Calculations on a hexagonal Ti(0001)/cubic NdZn(111) junction with r2SCAN+rVV10 yield a W_sep of 2.84 J m-2, a closest atomic contact across the interface of 2.71 angstrom and a Φ(film) − Φ(substrate) of 0.90 eV.

Calculations on a cubic TiRe(110)/monoclinic Al2O3(100) junction with r2SCAN+rVV10 (remark: this method failed a lab check: work of separation) yield a W_sep of 1.00 J m-2.

Calculations on a cubic Rb2TeCl6(110)/rhombohedral CdCN2(01-12) junction with r2SCAN+rVV10 yield a W_sep of 0.282 J m-2, a closest atomic contact across the interface of 2.72 angstrom and an interfacial dipole of -0.261 eV.

Calculations on I41/amd YSi2(001) on P21/c ZnAs2(100) with r2SCAN+rVV10 (remark: this method failed a lab check: work of separation) yield a W_sep of 0.97 J m-2.

With r2SCAN+rVV10, we obtain for Fd-3m ScNi2(111) on P63/mmc AuSn(0001) a W_sep of 3.04 J m-2 and a closest atomic contact across the interface of 2.51 angstrom.

With r2SCAN+rVV10, we obtain for a hexagonal WB2(0001)/W(110) [Im-3m] junction, lattice match 2 a W_sep of 6.68 J m-2, a closest atomic contact across the interface of 2.70 angstrom and a Φ(film) − Φ(substrate) of -0.0938 eV.

With r2SCAN+rVV10, we obtain for a trigonal Ge2Sb2Te5(0001)/tetragonal ZrO2(101) junction a W_sep of 0.329 J m-2, a closest atomic contact across the interface of 3.21 angstrom and an interfacial dipole of -0.117 eV.

Calculations on a cubic Na2S(111)/trigonal BaMg2As2(0001) junction with r2SCAN+rVV10 yield a W_sep of 0.997 J m-2, a closest atomic contact across the interface of 2.59 angstrom and an interfacial dipole of -1.76 eV.

Calculations on a hexagonal GaN(11-20)/cubic GaP(100) junction with r2SCAN+rVV10 yield a W_sep of 1.76 J m-2, a closest atomic contact across the interface of 1.93 angstrom and an interfacial dipole of 0.496 eV.

With r2SCAN+rVV10, we obtain for a film of Cu(111) on matlockite-type LaOCl(001) (remark: this method failed a lab check: a work of adhesion's change between two substrates) a W_sep of 0.45 J m-2, a work of adhesion W_ad (at most 2γ_metal) of 0.45 J m-2 and an angle of contact of 139 deg.

With r2SCAN+rVV10, we obtain for a tetragonal PrOBr(001)/cubic InP(100) junction a W_sep of 0.479 J m-2, a closest atomic contact across the interface of 3.01 angstrom and an interfacial dipole of 0.115 eV.

With r2SCAN+rVV10, we obtain for a film of Pd(001) on ζ-Fe2N-type Mo2C(101) a W_sep of 4.05 J m-2, a work of adhesion W_ad (at most 2γ_metal) of 4.05 J m-2 and an interfacial spacing d of 1.75 angstrom.

Calculations on an orthorhombic GeS(100)/hexagonal MoTe2(0001) junction with r2SCAN+rVV10 yield a W_sep of 0.34 J m-2, a closest atomic contact across the interface of 3.57 angstrom and an interfacial dipole of 0.08 eV.

With r2SCAN+rVV10, we obtain for a cubic Li2S(110)/cubic Ge(110) junction, lattice match 2 a W_sep of 1.07 J m-2, a closest atomic contact across the interface of 2.49 angstrom and an interfacial dipole of -1.78 eV.

With r2SCAN+rVV10, we obtain for a hexagonal C(0001)/cubic SrN2O6(111) junction (remark: this method failed a lab check: work of separation) a W_sep of 0.173 J m-2.

With r2SCAN+rVV10, we obtain for a cubic CdSe(110)/tetragonal MnO2(110) junction a W_sep of 1.15 J m-2, a closest atomic contact across the interface of 2.20 angstrom and an interfacial dipole of -1.31 eV.